Calculated properties

BaSr(O₂)₂ [P1̄] by r²SCAN -> volume of the conventional unit cell 188.6 Å³, number of formula units Z 2
layered LiNbO₂ by r²SCAN -> volume of the unit cell 76.02 Å³, number of atoms in the cell 8
W₃MoS₅Se₃ [Pm] by GFN1-xTB (tight binding) (remark: doubtful: it relaxed to a cell whose proportions differ from the given one's by over 8%) -> volume of the conventional unit cell 213.7 Å³, number of formula units Z 1
TiNbTe [P4/nmm] by r2SCAN+D3(BJ) -> volume of the unit cell (6 atoms) 125.7 Å³
GaSc₃O₆ [R3] by SevenNet-l3i5 (machine-learned potential) -> unit cell volume (hexagonal axes, 30 atoms) 344.1 Å³
Cd₂MgZnS₃Te [Pm] by GGA-PBE -> unit-cell volume 209.7 Å³, number of formula units Z 1
wolframite InTaO₄ [P2/c] by B3LYP -> conventional cell volume (12 atoms) 148.7 Å³
ordered Mg₀.₅Zn₀.₅GeAs₂ [I4̄] by LAK -> unit cell volume 394.7 Å³, number of atoms in the cell 16
TeSe [C2] by GGA-PBEsol -> cell volume (12 atoms) 335.2 Å³
ThCdNAs [R-3m] by revPBE0+SOC -> unit cell volume (hexagonal axes) 505.5 Å³, number of atoms in the cell 24, volume per atom 21.06 Å³
LiAg₄Cl₅ [P3m1] by r2SCAN+rVV10 -> unit cell volume (20 atoms) 487.4 Å³
Ti₂WP₂ [P4/mbm] by r²SCAN -> conventional cell volume 140.7 Å³, number of formula units Z 2
ZnNi₃ [I4/mmm] by GGA-PBEsol -> unit cell volume 87.00 Å³, number of formula units Z 2
SrMg₂N₂ [P4mm] by GGA-PBEsol -> unit cell volume (5 atoms) 81.03 Å³, volume per atom 16.21 Å³
CaMgAu₂ [P4/mmm] by AM05 -> volume of the unit cell (4 atoms) 81.50 Å³
KSr3Cu4Cl12 [R32] by r2SCAN+U+rVV10 -> cell volume (hexagonal axes) 1823 Å³, number of atoms in the cell 60
Au₂BrCl [I4₁md] by r2SCAN+rVV10 -> unit-cell volume 413.1 Å³, number of formula units Z 4
Re2Ir3Al [Cmmm] by r²SCAN -> unit cell volume 172.9 Å³, number of formula units Z 2
ordered MgSiTe₂.₅S₀.₅ [P2] by r2SCAN+rVV10 -> cell volume 324.0 Å³, number of atoms in the cell 10
NiCrSb [F-43m] by PET-OMat-S (machine-learned potential) -> unit-cell volume 202.1 Å³, number of formula units Z 4
HfZr₃Sn₂N₂ [P3m1] by r²SCAN -> unit cell volume 137.0 Å³, number of formula units Z 1, volume per atom 17.13 Å³
Zr2S3Se [C2/m] by r2SCAN+rVV10 -> conventional cell volume 581.3 Å³, number of formula units Z 4
K₂TeCl₄Br₂ [I4/mmm] by r²SCAN -> conventional cell volume 556.5 Å³, number of atoms in the cell 18
Rb₂PbCuF₆ [I4/m] by r2SCAN+U -> cell volume (20 atoms) 344.0 Å³